Calculated properties

r2SCAN+rVV10 gives C₁₂H₆O₃ in C2/c an average Bader charge of C of 0.23 e, an average Bader charge of H of 0.11 e and an average Bader charge of O of -1.15 e.

r²SCAN predicts that BaSrSn₆ in R-3m has an average Bader charge of Ba of 1.19 e, an average Bader charge of Sr of 1.35 e and an average Bader charge of Sn of -0.42 e.